orthorhombic ordered Ta0.5Nb0.5 [Cmmm, no. 65]
functional: r²SCAN
unit-cell volume: 72.16 Å³
number of atoms in the cell: 4

rhombohedral MgAl2GeO6 [R3, no. 146]
functional: r²SCAN
unit-cell volume (hexagonal axes, Z = 3): 269.7 Å³
volume per atom: 8.990 Å³

Heusler Ni2CuSn
functional: rSCAN
unit-cell volume: 206.9 Å³
number of formula units Z: 4
volume per atom: 12.93 Å³

C15 Laves phase CeIr2
functional: r²SCAN+rVV10
unit-cell volume (Z = 8): 431.3 Å³

trigonal Hf4CNS2 [P-3m1, no. 164]
functional: GGA-PBE
unit-cell volume: 117.3 Å³
number of atoms in the cell: 8
volume per atom: 14.67 Å³

cubic NbCd3 [Pm-3m, no. 221]
functional: GGA-PBE
unit-cell volume (Z = 1): 79.39 Å³
volume per atom: 19.85 Å³

tetragonal TaW5Mo4 [P4/mmm, no. 123]
functional: PET-OMAD-S (machine-learned potential)
unit-cell volume: 157.1 Å³
number of atoms in the cell: 10
volume per atom: 15.71 Å³

HfTaTe2Se2 [Cm]
functional: rVV10
unit-cell volume: 321.3 Å³
number of atoms in the cell: 12